compound, symmetry, system, method, result, experiment
Ga₂Pt₂MgSr, "P3̄m1, no. 164", -, DFT (r2SCAN), interband contribution to ε2 at 3 eV 10; interband contribution to ε2 at 5 eV 5.2, -
iron orthosilicate olivine, -, (100) face, "HSE06, as a correction to r2SCAN+rVV10", "surface IP_HSE06 5.11 eV; EA (HSE06, most stable surface) 2.10 eV", -
NpZnKS₃, "Cmcm, no. 63", -, r2SCAN+rVV10, local magnetic moment on Np 3.65 Bohr magnetons, -
hexagonal close-packed strontium, -, -, DFT (PBEsol), polycrystalline longitudinal elastic wave velocity vl 2.763 km s⁻¹; shear sound speed (polycrystalline) 1.574 km s⁻¹; Debye temperature derived from elastic moduli 139.2 K, "Sr (Fm-3m): transverse speed of sound = 1520 m/s, or 1.52 km/s; Sr (fcc): Debye temperature = 147 K (low-temperature value); Sr (α (Cu type, fcc), Fm-3m): longitudinal speed of sound = 2780 m/s"
Ba4Al3Ge5, P-6m2, -, DFT (r2SCAN), mean interband ε″ (800–2500 nm) 13, -
Ni₂CuF₆, "P4₂/mnm, no. 136", -, r2SCAN+U, distance to the convex hull 13 meV/atom; density 4.89 g/cm³, -
GaLa₃Ge, "Pmmn, no. 59", -, DFT (r2SCAN), formation energy -0.67 eV atom⁻¹, -
Sn₃Ag₈La, "P3m1, no. 156", -, DFT (r2SCAN), main component Vzz of the EFG tensor at La -2.28 ×10²¹ V/m²; EFG asymmetry parameter η at the La site 0.00; magnitude of the La quadrupole coupling constant 11.4 MHz; highest NQR transition frequency for La 2.44 MHz, -
PtGe₆S₂Se₅, "C2/m, no. 12", under 0.5 GPa pressure, DFT (PBEsol), longest Ge bond length in the first coordination shell 2.992 Å; volumetric change -1.095 %, -
rhombohedral bismuth ferrite, "R3c, no. 161", -, r2SCAN+U, Bi 6s electron count per atom (filled states) 1.8; DOS-weighted average of E − E_VBM over occupied Bi 6s states -8.35 eV; Bi 6p electron count per atom (filled states) 1.3; DOS-weighted average of E − E_VBM over occupied Bi 6p states -3.58 eV; Fe 3d electron count per atom (filled states) 5.7; DOS-weighted average of E − E_VBM over occupied Fe 3d states -5.51 eV, -
SnCoIrCu, "F4̄3m, no. 216", -, DFT (r2SCAN), electronic DOS in a window of about ±0.2 eV centered on the Fermi energy 0.485 states/eV per atom; Fermi-surface average of vF 4.523 10⁵ m/s, -
Pd₆WTi, "P6₃/mmc, no. 194", -, DFT (r2SCAN), formation energy -0.29 eV atom⁻¹, -